a learned potential, harmonic, on a structure that the potential relaxed and DFT didn't gives SnSiO4 (P-1) a MLIP ratio of the top to the bottom of the first phonon gap (1 if gapless) of 1.01, a ZPE (MLIP) of 90.7 meV/atom and a vibrational entropy at 298 K from a machine-learning potential of 87.0 J/(mol K). PET-MAD, harmonic, on a structure that the potential relaxed and DFT didn't predicts that SrZn2AsP (Pnma) has a MLIP ratio of the top to the bottom of the first phonon gap (1 if gapless) of 1.03, a ZPE (MLIP) of 28.8 meV/atom and a vibrational entropy at 298 K from a machine-learning potential of 181.0 J/(mol K). a learned potential, harmonic, on a structure that the potential relaxed and DFT didn't predicts that GaVO4 (gallium orthovanadate) (R3c) has a MLIP ratio of the top to the bottom of the first phonon gap (1 if gapless) of 1.07, a ZPE (MLIP) of 76.2 meV/atom and a vibrational entropy at 298 K from a machine-learning potential of 126.0 J/(mol K). a learned potential, harmonic, on a structure that the potential relaxed and DFT didn't gives CaBe8N6 (C2/m) a MLIP ratio of the top to the bottom of the first phonon gap (1 if gapless) of 1, a ZPE (MLIP) of 109.4 meV/atom and a vibrational entropy at 298 K from a machine-learning potential of 126 J/(mol K). PET-MAD, harmonic, on a structure that the potential relaxed and DFT didn't gives SrMg2Ge (Cmcm) a MLIP ratio of the top to the bottom of the first phonon gap (1 if gapless) of 1.07, a ZPE (MLIP) of 29.1 meV/atom and a vibrational entropy at 298 K from a machine-learning potential of 139.2 J/(mol K). PET-MAD, harmonic, on a structure that the potential relaxed and DFT didn't gives Ni3AlSn (P2/m) a MLIP ratio of the top to the bottom of the first phonon gap (1 if gapless) of 1.03, a ZPE (MLIP) of 37.3 meV/atom and a vibrational entropy at 298 K from a machine-learning potential of 145.0 J/(mol K). a learned potential, harmonic, on a structure that the potential relaxed and DFT didn't predicts that LiSrAsO4 (P63) has a MLIP ratio of the top to the bottom of the first phonon gap (1 if gapless) of 1.13, a ZPE (MLIP) of 71.5 meV/atom and a vibrational entropy at 298 K from a machine-learning potential of 139.3 J/(mol K). a learned potential, harmonic, on a structure that the potential relaxed and DFT didn't gives RbIn2Sn2 (I4/mmm) a MLIP ratio of the top to the bottom of the first phonon gap (1 if gapless) of 1.13, a ZPE (MLIP) of 16.4 meV/atom and a vibrational entropy at 298 K from a machine-learning potential of 247.5 J/(mol K). a learned potential, harmonic, on a structure that the potential relaxed and DFT didn't predicts that Mg3Zn12GeSe16 (I-43m) (element: Ge) has a MLIP ratio of the top to the bottom of the first phonon gap (1 if gapless) of 1.24, a ZPE (MLIP) of 29.9 meV/atom, a vibrational entropy at 298 K from a machine-learning potential of 1155 J/(mol K), a centroid of the Ge partial VDOS from a machine-learned force field (MLFF) of 140 cm-1 and a √⟨u²⟩ per Cartesian direction for Ge at T = 298 K (machine-learned force field) of 0.155 Å. a learned potential, harmonic, on a structure that the potential relaxed and DFT didn't gives CsHf6Zr3N12 (P31m) a MLIP ratio of the top to the bottom of the first phonon gap (1 if gapless) of 1.02, a ZPE (MLIP) of 64.1 meV/atom and a vibrational entropy at 298 K from a machine-learning potential of 484 J/(mol K). PET-MAD, harmonic, on a structure that the potential relaxed and DFT didn't predicts that Ta2SiO7 (C2) has a MLIP ratio of the top to the bottom of the first phonon gap (1 if gapless) of 1.01, a ZPE (MLIP) of 78.1 meV/atom and a vibrational entropy at 298 K from a machine-learning potential of 182 J/(mol K). PET-MAD, harmonic, on a structure that the potential relaxed and DFT didn't gives BaSrGa2Se5 (Pbca) a MLIP ratio of the top to the bottom of the first phonon gap (1 if gapless) of 1.1, a ZPE (MLIP) of 24.9 meV/atom and a vibrational entropy at 298 K from a machine-learning potential of 359.1 J/(mol K). PET-MAD, harmonic, on a structure that the potential relaxed and DFT didn't gives GeSb2Se5 (P21/m) a MLIP ratio of the top to the bottom of the first phonon gap (1 if gapless) of 1.09, a ZPE (MLIP) of 23.9 meV/atom and a vibrational entropy at 298 K from a machine-learning potential of 332.0 J/(mol K). a learned potential, harmonic, on a structure that the potential relaxed and DFT didn't gives Na4Cu2TiSnO8 (P-1) a MLIP ratio of the top to the bottom of the first phonon gap (1 if gapless) of 1, a ZPE (MLIP) of 60.8 meV/atom and a vibrational entropy at 298 K from a machine-learning potential of 310 J/(mol K). a learned potential, harmonic, on a structure that the potential relaxed and DFT didn't gives ordered BeSiAs1.5P0.5 (C2) a MLIP ratio of the top to the bottom of the first phonon gap (1 if gapless) of 1.03, a ZPE (MLIP) of 61.6 meV/atom and a vibrational entropy at 298 K from a machine-learning potential of 82.0 J/(mol K). a learned potential, harmonic, on a structure that the potential relaxed and DFT didn't gives Y2ScN3 (P-3m1) a MLIP ratio of the top to the bottom of the first phonon gap (1 if gapless) of 1, a ZPE (MLIP) of 61.0 meV/atom and a vibrational entropy at 298 K from a machine-learning potential of 112.8 J/(mol K).